## brownmillerite AlCa2MnO5
r²SCAN+U results
volume of the conventional unit cell (Z = 4): 430.6 Å³
volume per atom: 11.96 Å³

## Li2SrTa2Se7 (I4/mmm)
DFT (PBE) results
cell volume V: 571.3 Å³
number of atoms in the cell: 24
volume per atom: 23.80 Å³

## cubic CaO3Ta (Pm-3m, No. 221)
SevenNet-l3i5 (machine-learned potential) results
volume of the conventional unit cell (Z = 1): 65.18 Å³

## Sc3Ni6SiB2 (R-3m)
DFT (r2SCAN) results
conventional cell volume (hexagonal axes, 36 atoms): 430.9 Å³

## AgAsS2 (R-3)
DFT (r2SCAN) results
cell volume V (hexagonal axes): 1590 Å³
number of formula units Z: 18
volume per atom: 22.09 Å³

## Cu2TaNb3Sb6 (Fmm2)
mBEEF results
cell volume (48 atoms): 917.8 Å³

## tetragonal Ge2Ru5Si3 (P4/mmm, No. 123)
DFT (PBEsol) results
unit-cell volume: 128.0 Å³
number of atoms in the cell: 10
volume per atom: 12.80 Å³

## C54 Ge2Ti (Fddd, No. 70)
PET-MAD-S 1.6 (machine-learned potential) results
cell volume V (24 atoms): 382.3 Å³
volume per atom: 15.93 Å³